First-principles data

crystal	space group	method	result
As₇In₈Sb	F4̄3m	r²SCAN+rVV10	volume of the unit cell 1851 Å³; number of atoms in the cell 64
As₂Si₂TaTi	P4mm	PET-OMAD-S (machine-learned potential)	volume of the unit cell (6 atoms) 93.52 Å³
DyAgCu3Au	Cm	DFT-PBEsol	volume of the unit cell 188.0 Å³; number of atoms in the cell 12
AsGa₄P₃	P4̄3m	DFT-PBE	volume of the unit cell 172.2 Å³; number of formula units Z 1
B₆Ba	Pm3̄m	DFT-PBEsol	volume of the unit cell (Z = 1) 76.37 Å³
CoNiTe₂	P3̄m1	DFT-r2SCAN	volume of the unit cell (4 atoms) 74.44 Å³
BaSe₃Ti	P6₃/mmc	PET-OMat-S (machine-learned potential)	volume of the unit cell 263.6 Å³; number of formula units Z 2; volume per atom 26.36 Å³
ScCu3	R-3m	DFT-r2SCAN	volume of the unit cell (hexagonal axes) 509.4 Å³; number of atoms in the cell 36